Formula & Symmetry & Functional & Remark & Magnetic moment [μB per formula unit] \\
\hline
AgC$_3$O$_3$N$_2$H$_3$S & P2$_1$/c & r²SCAN+D4 & - & 0.00 \\
CsCr$_3$TaO$_9$ & Pmn2$_1$ & DFT-r2SCAN & another spin order may be lower & 6.01 \\